## defect chalcopyrite ZnAl2Se4
r2SCAN meta-GGA results
remark: signs depend on the cell's orientation
piezoelectric strain coefficient (d14): 2.3 pC/N
piezoelectric strain coefficient (d15): 0.1 pC/N
piezoelectric strain coefficient (d31): -0.1 pC/N
piezoelectric strain coefficient (d36): 2.7 pC/N

## Zr8Fe2Zn in C2/m
r2SCAN meta-GGA results
resistivity times mean free path along worst axis: 33.8 ×10⁻¹⁶ Ω m²